Calculated properties

LiSnPS (space group Pca21, orthorhombic) / the Wannier-Mott model (on r2SCAN's masses and permittivity) (remark: by the Wannier-Mott model) / computed binding energy of the exciton that the optical gap counts 0.07 eV